Simulation summary

## Cu₂ZrSe₂S [C2/m]
r2SCAN results
volume: 21 Å³/atom

## ZrTaSi [Pnma]
r2SCAN results
resistivity times mean free path along worst axis: 29.5 ×10⁻¹⁶ Ω m²

## KNp(SO₄)₂ [P1̄], (010) face, terminated by O over O and K
r2SCAN results
surface energy: 0.2 J/m2

## FeVO₄·H₂O [P1̄]
r2SCAN+U results
electrons per atom (filled shells, H 1s): 0.3
band centre from the valence band top (filled shells, H 1s): -7.17 eV

## C₃H₈N₁₀O [P1̄]
r2SCAN+rVV10 results
electrons per atom (filled shells, C 2p): 2.1
band centre from the valence band top (filled shells, C 2p): -6.51 eV
electrons per atom (filled shells, H 1s): 0.5
band centre from the valence band top (filled shells, H 1s): -7.71 eV
electrons per atom (filled shells, O 2p): 4.8
band centre from the valence band top (filled shells, O 2p): -3.18 eV

## ZrV₂Se₄ [Cm], temp. 600 K
r2SCAN results
median free path (heat carriers): 20 nm
median speed (heat carriers): 2.4 km/s
median lifetime (heat carriers): 7.1 ps

## SrSnGe₂S₆ [C2/c]
HSE06 results
calculated least direct gap: 2.14 eV
calculated band gap with spin-orbit coupling: 2.05 eV
calculated least direct gap with spin-orbit coupling: 2.13 eV

## ordered InSb₀.₇₅P₀.₂₅ [Pmm2]
r2SCAN+rVV10 results
bulk modulus: 50 GPa